First-principles data

formula	space group	system	method	remark	result
Ba10MnRu4O20	I4/mmm, no. 139	-	r2SCAN+U	-	Ba 5p orbital occupancy per atom 5.9; occupied Ba 5p band centre relative to EF -12.08 eV; Mn 3d orbital occupancy per atom 4.9; occupied Mn 3d band centre relative to EF -4.17 eV; Ru 4d orbital occupancy per atom 5.9; occupied Ru 4d band centre relative to EF -3.97 eV
Ba2Ho(BO3)2Cl	P2_1/m, no. 11	V(Cl) center	r2SCAN with HSE06 band edges	4f levels left out	donor level (+/0) above Ev 4.07 eV; donor level (+/0) below Ec 1.74 eV; acceptor level (0/−) above Ev 4.97 eV; acceptor level (0/−) below Ec 0.84 eV
CuAu	C2/m, no. 12	-	DFT-r2SCAN	-	mean Bader atomic volume of copper 11.1 Å3; mean Bader atomic volume of gold 17.9 Å3
TaPd2Zn	P4/mmm, no. 123	-	DFT-r2SCAN	-	ħω_p 5.92 eV; RMS Fermi velocity 6.61 ×10⁵ m/s; ρλ 9.84 ×10⁻¹⁶ Ω m²; min. plasma freq. 5.76 eV; ωp,max 6.00 eV; product of bulk resistivity and mean free path (ρ0λ) along the optimal axis 9.24 ×10⁻¹⁶ Ω m²